Calculations on Ti$_{3}$Co$_{13}$ (space group P-6m2) with PBEsol yield a unit cell volume of 176.2 Å³ and a number of atoms in the cell of 16. With PBEsol, we obtain for Sc$_{3}$ZrMo$_{4}$C$_{8}$ (space group P-3m1) a unit cell volume (16 atoms) of 174.9 Å³ and a volume per atom of 10.93 Å³.